compound & symmetry & method & specific isochoric heat capacity c$_v$ at T = 298 K [J g⁻¹ K⁻¹] \\
\hline
CuAu-ordered Ga$_2$AsP & - & r2SCAN meta-GGA & 0.366 \\
SrAgScSe2S & Cmcm & r2SCAN meta-GGA & 0.332 \\
Sr$_2$GaAlSe$_5$ & Cmc2$_1$ & r2SCAN+rVV10 & 0.320 \\
CuAl$_2$Cr$_3$S$_8$ & R3m & r2SCAN meta-GGA & 0.569 \\
MgMnF$_6$ & R$\bar{3}$ & r2SCAN+U & 0.809 \\
CsFeS$_2$ & Immm & r2SCAN+rVV10 & 0.362 \\
RaPbSi$_2$O$_6$ & Cmcm & r2SCAN meta-GGA & 0.303 \\
Gd2O3 & Ia-3 & r2SCAN meta-GGA & 0.287 \\